Formula; Symmetry; Functional; Result
PtNi₃Ca₂P₄; P4̄m2; r²SCAN; "D(E_F) with spin-orbit interaction 0.48 per eV per atom; E_coh (SOC) 4.54 eV/atom"
AgCu₅Pt₄; Pmmm; r²SCAN; D(E_F) with spin-orbit interaction 0.58 per eV per atom
V12AuGa3; Pmmm; r²SCAN; D(E_F) with spin-orbit interaction 0.95 per eV per atom
Cu₃PtY₄; Pmm2; r²SCAN; "D(E_F) with spin-orbit interaction 0.69 per eV per atom; E_coh (SOC) 4.67 eV/atom"
SnIr₄La₂Sb₃; P4̄m2; r²SCAN; D(E_F) with spin-orbit interaction 0.59 per eV per atom
Ta4InC2As; P-6m2; r²SCAN; D(E_F) with spin-orbit interaction 0.39 per eV per atom
Pt₅Te₄; P2₁/c; r²SCAN; D(E_F) with spin-orbit interaction 0.31 per eV per atom
Ir₂MoTa; I4/mmm; r²SCAN; D(E_F) with spin-orbit interaction 0.72 per eV per atom